orthorhombic ordered Ti0.75Zr0.25 [Cmmm], fixed Sc3Zr cell; PBEsol+DMFT; electronic specific-heat coefficient γ: 7.440 mJ/(mol K²)
RbCu4P3 [R-3m]; PBEsol+DMFT; electronic specific-heat coefficient γ: 8.744 mJ/(mol K²)
orthorhombic ZrTiZnSi [F222]; PBEsol+DMFT; electronic specific-heat coefficient γ: 5.572 mJ/(mol K²)
hexagonal TiIrSi [P-62m]; PBEsol+DMFT; electronic specific-heat coefficient γ: 6.204 mJ/(mol K²)
1T-PdSe2 [P-3m1]; PBEsol+DMFT; electronic specific-heat coefficient γ: 2.970 mJ/(mol K²)
tetragonal Ti6CON [P4_2nm]; PBEsol+DMFT; electronic specific-heat coefficient γ: 13.221 mJ/(mol K²)
TaCo4Cu [F-43m]; PBEsol+DMFT; electronic specific-heat coefficient γ: 40.734 mJ/(mol K²)
tetragonal NiAl4Ga [P4/mmm], fixed NiAl4Si cell; PBEsol+DMFT; electronic specific-heat coefficient γ: 3.708 mJ/(mol K²)
tetragonal RhPdZnAl [P4mm]; PBEsol+DMFT; electronic specific-heat coefficient γ: 3.144 mJ/(mol K²)
tetragonal ordered W0.375Mo0.625 [P4/mmm], fixed W3Cr5 cell; PBEsol+DMFT; electronic specific-heat coefficient γ: 1.147 mJ/(mol K²)
cubic VPt [Pm-3m]; PBEsol+DMFT; electronic specific-heat coefficient γ: 30.42 mJ/(mol K²)
tetragonal Ni2HfGe2 [I4/mmm]; PBEsol+DMFT; electronic specific-heat coefficient γ: 6.160 mJ/(mol K²)
HfNiBi [F-43m]; PBEsol+DMFT; electronic specific-heat coefficient γ: 3.969 mJ/(mol K²)
orthorhombic Cu2CoS3 [Pmmn], uniaxial strain ε = +0.5% along [001]; PBEsol+DMFT; electronic specific-heat coefficient γ: 7.116 mJ/(mol K²)
TiAuAl2 [P4/mmm]; PBEsol+DMFT; electronic specific-heat coefficient γ: 5.312 mJ/(mol K²)
orthorhombic YRuIr [Imma], biaxial ε_∥ = -3.6%, (001) plane; PBEsol+DMFT; electronic specific-heat coefficient γ: 8.523 mJ/(mol K²)
rhombohedral W2CoAl3 [R-3m]; PBEsol+DMFT; electronic specific-heat coefficient γ: 4.002 mJ/(mol K²)
Ru3AlCo3 [R3m], -3.6% uniaxial strain along [0001]; PBEsol+DMFT (remark: not the ground state); electronic specific-heat coefficient γ: 58.856 mJ/(mol K²)
L12 NiPt3; PBEsol+DMFT; electronic specific-heat coefficient γ: 27.584 mJ/(mol K²)
tetragonal CaTaNbIr3 [I4/mmm]; PBEsol+DMFT; electronic specific-heat coefficient γ: 11.790 mJ/(mol K²)
rhombohedral LaLuCu2O6 [R32]; PBEsol+DMFT; electronic specific-heat coefficient γ: 5.72 mJ/(mol K²)
trigonal CoNi3Cu2 [P3m1]; PBEsol+DMFT; electronic specific-heat coefficient γ: 54.264 mJ/(mol K²)
tetragonal Co2B [I4/mcm]; PBEsol+DMFT; electronic specific-heat coefficient γ: 32.49 mJ/(mol K²) [observed: Sommerfeld coefficient 13.401 mJ/(mol K²)]
Co3AgSn3 [Cm]; PBEsol+DMFT; electronic specific-heat coefficient γ: 24.997 mJ/(mol K²)